DFT results

VPt₂Al₄ (#166) (+3% [1-100] uniaxial strain) was studied in DFT-HSE06 (remark: not the ground state), where its net magnetic moment equals 0.0 μB/atom.
Rb₃InO₃ (#12) was studied in r2SCAN + SOC, where its valence spin splitting equals 0.00 meV, its valence spin splitting coefficient α equals 0.00 eV Å, its conduction spin splitting equals 0.00 meV and its conduction spin splitting coefficient α equals 0.00 eV Å.